Calculated properties

Hf₂ZrTi₃Sn₃ intermetallic (Amm2) by PBEsol+DMFT => γ_el 13.572 mJ/(mol K²)